Calculated properties

| crystal | space group | functional | electrons per atom (filled shells, Pt 5d) | band centre from the Fermi level (filled shells, Pt 5d) [eV] | electrons per atom (filled shells, Al 3p) | band centre from the Fermi level (filled shells, Al 3p) [eV] | electrons per atom (filled shells, O 2p) | band centre from the Fermi level (filled shells, O 2p) [eV] |
|---|---|---|---|---|---|---|---|---|
| Sr2PtAlO6 | P-1 | r²SCAN | 7.3 | -4.81 | 0.6 | -5.04 | 5.1 | -2.95 |